Computed values

formula & space group & system & functional & remark & result & lab value \\
\hline
ScInGa2N4 & I-4 & on the lattice of YInGa2N4 & GW (G₀W₀@HSE06) & - & calculated smallest valence-to-conduction band gap at the same k-point 2.962 eV & - \\
Pnma SrZrO3(001) on Fm-3m Ni(110) & - & - & r²SCAN+rVV10 & an idealized interface; this method failed its lab check & ion-clamped inverse interfacial capacitance Ci⁻¹ -1.4 m²/F; excess equivalent oxide thickness Δteq at fixed ionic positions -0.5 Å & - \\
K2NaNbSe4 & I-42m & (100) surface, 15.9 Å film & DFT (r2SCAN) & doubtful: the cells may differ in a second way, such as a distortion that only some of them made, so their differences needn't come from the stated change & surface energy γ 0.19 J m-2 & - \\
Ni6GaAl2 & P-3m1 & - & DFT (r2SCAN) & - & ε′(633 nm) -7.3; absorptive part ε2 of the complex permittivity for 633 nm light 15 & - \\
La₂Os₂Cl (lanthanum osmium chloride) & P6₃/mmc & - & r²SCAN+rVV10 & - & principal EFG component Vzz at the La site 2.67 ×10²¹ V/m²; η of the EFG at La 0.00; absolute value of the nuclear quadrupole coupling constant of lanthanum 13.3 MHz; frequency of the uppermost La NQR line 2.85 MHz; principal EFG component Vzz at the Cl site -0.41 ×10²¹ V/m²; η of the EFG at Cl 0.00 & - \\
SrTiO₃ (strontium titanium oxide) & I4/mcm & diffusion of the C_O-Va_O complex, tetragonal, neutral & hybrid DFT (HSE06) & - & migration barrier for 3D diffusion 2.18 eV; energy of the highest saddle point for an impurity jump 2.18 eV & - \\
Bi7O5F11 & C2 & - & DFT (r2SCAN) & - & rms vibrational amplitude of bismuth along a single axis at T = 0 K 0.032 Å; rms vibrational amplitude of oxygen along a single axis at T = 0 K 0.057 Å; rms vibrational amplitude of fluorine along a single axis at T = 0 K 0.071 Å & - \\
SrRhSi6 & P4/mmm & - & PET-MAD-S 1.6 (machine-learned potential) & - & cell volume per atom 17.1 Å3/atom & - \\
Cd2 Hg1 Mg2 Se1 Te4 & Cm & - & optPBE-vdW & - & formation energy from the elements -0.59 eV atom⁻¹ & - \\
B3 Ga1 N2 P2 & - & ultrathin sheet & DFT-PBEsol & - & mean 2D Young's modulus 186.8 N/m & - \\
Rb₄PbPa₃O₁₂ (rubidium lead protactinium oxide) & Im-3m & - & DFT (r2SCAN) & - & unscreened Drude plasma frequency ħω_p 1.61 eV; first (lowest) plasmon energy 0.88 eV; transparency bandwidth above the plasmon resonance 0.25 eV; solar absorptivity of the opaque material 85 %; daylight transmission at 10 nm thickness 94 %; ⟨ε2^inter⟩ (800–2500 nm) 1.8 & - \\
amorphous Sb₀.₅₆Se₀.₄₄ & - & - & r²SCAN+rVV10 & a learned potential made the glass; this method failed its lab check; its conductivities tend to be low & κAF(300 K) 0.170 W/(m·K); thermal diffusivity coefficient at 300 K 0.130 mm²/s & - \\
cubic K2SnCl6 & Fm-3m & - & DFT-PBEsol & - & ν (Hill average) 0.284; aggregate compressional wave velocity VP 3.040 km s⁻¹; shear sound speed (polycrystalline) 1.670 km s⁻¹; Debye temperature (elastic) 184.5 K & - \\
PrFeGe₃ (praseodymium iron germanide) & I4mm & - & DFT (r2SCAN) & - & intensity reflection coefficient at 450 nm 54 %; intensity reflection coefficient at 550 nm 54 %; intensity reflection coefficient at 633 nm 55 %; intensity reflection coefficient at 650 nm 55 % & - \\
Ag₃F (silver fluoride) & P2₁/m & - & DFT (r2SCAN) & - & Ag 4d electron count per atom (filled states) 9.9; occupied Ag 4d band centre relative to EF -4.21 eV; F 2p electron count per atom (filled states) 5.7; occupied F 2p band centre relative to EF -5.01 eV & - \\
anorpiment (As₂S₃) & P-1 & - & r²SCAN and r²SCAN+rVV10 & - & highest polar LO phonon frequency 392 cm-1 & - \\
ZrTi2TaGe2 & P4mm & - & hybrid DFT (HSE06) & - & calculated electronic band gap 0.00 eV & - \\
SrCaMn₂O₆ (strontium calcium manganese oxide) & Pmc2₁ & - & r²SCAN+U & - & highest spin moment in any atom-centred sphere 2.51 Bohr magnetons; average spin splitting in the highest 1 eV of occupied states 0.023 eV; mean spin-splitting energy over the first 1 eV of the unoccupied bands 0.011 eV & - \\
NpS & Pm-3m & - & MACE-MPA-0 (machine-learned potential) & without LO-TO splitting & highest optical phonon frequency at Γ 190 cm-1 & - \\
GeSi3C3Sn & R3m & - & PET-OMAD-S (machine-learned potential) & - & wavenumber of the lowest-lying optical phonon at the Brillouin zone centre (negative if imaginary) 87.89 cm-1 & - \\
MnNb₂O₆ (manganese niobium oxide) & Pbcn & - & r²SCAN+U shifted to the HSE06 gap & - & refractive index for 589 nm light polarised parallel to the a-axis 2.40; refractive index along the b axis at 589 nm 2.27; RI at 589 nm (along c) 2.37 & - \\
HoAgTe2 & P-421m & - & GW (G₀W₀@r²SCAN) & 4f levels left out & calculated electronic band gap 1.66 eV & - \\
MnCrF₅ (manganese chromium fluoride) & C2/c & - & r²SCAN+U & - & modulus of elasticity in shear 36.5 GPa; elastic modulus (E) 96.2 GPa; Poisson ratio 0.32; crystallographic density Dx 3.71 g/cc; hydrostatic bulk modulus 86.3 GPa; elastic anisotropy (universal index) 3.6 & MnCrF5 (orthorhombic): density 3.72 g/cm³ \\
V₃Pb intermetallic & Cmcm & - & optB88-vdW & - & D(E) averaged from about 0.2 eV below to about 0.2 eV above EF 0.869 states/eV per atom & - \\
HfO₂ (hafnium oxide) & - & Agᵢ diffusion, polar orthorhombic, neutral, unpaired electrons: 1 & DFT (r2SCAN) & this method missed its lab check & migration energy along the [0 0 1] direction 1.24 eV & - \\
Y2Co2Sn & C2/c & - & r²SCAN + spin-orbit coupling & - & Y orbital magnetic moment (spin quantization axis along b) -0.001 Bohr magnetons; Co orbital magnetic moment (spin quantization axis along b) 0.073 Bohr magnetons & - \\
CuAu-I-type MnIr & - & Hf as a dilute alloying solute & DFT (r2SCAN) & it replaces Mn; with a chemical potential of -0.91 eV for the replaced atom & solution energy relative to the elemental solute -1.59 eV & - \\
Ca₂AgZn₇ intermetallic & P-4m2 & - & DFT (r2SCAN) & metallic, and in good metals electrons carry most of the heat & B/G 3.72; longitudinal elastic wave velocity (vl) 3.83 km s⁻¹; S-wave velocity VS 1.70 km s⁻¹; Debye velocity 1.92 km s⁻¹; ΘD 215 K; minimal lattice thermal conductivity (k_min) 0.57 W/(m·K) & - \\
KAu₃In₄ intermetallic & P4/mmm & - & r²SCAN+rVV10 & - & bulk modulus B0 60 GPa & - \\
ZrMnSi (zirconium manganese silicide) & Pnma & - & DFT (r2SCAN) & - & maximum local moment m_max 2.62 Bohr magnetons; μ_0M_s 0.52 T & - \\
Sc₄CoCu₃ intermetallic & P4/mmm & biaxially strained by -1.2% in the (001) plane & DFT (LDA) & doubtful & maximum atom-resolved spin moment 0.123 Bohr magnetons; strain energy per atom 1.799 meV per atom & - \\
hexagonal BeO (11-20) with a pyrite-type RuTe₂ (100) overlayer & - & - & r²SCAN+rVV10 with HSE06 band edges & - & valence band offset (RuTe₂ relative to BeO) 2.86 eV; conduction band offset (RuTe₂ relative to BeO) -6.03 eV & - \\